[r²SCAN] Y2GeCl2 (P-3m1): Eg^dir (r2SCAN starting bands) = 0.74 eV
[r²SCAN] Ga2ZnTe4 (I-42m): Eg^dir (r2SCAN starting bands) = 0.95 eV [experiment: Ga2ZnTe4 (defect chalcopyrite, I-4): band gap 1.35 eV (298 K, structure assignment uncertain)]
[r²SCAN] TiNF (I41md): Eg^dir (r2SCAN starting bands) = 2.27 eV
[r²SCAN] CdK2Te2 (Immm): Eg^dir (r2SCAN starting bands) = 1.01 eV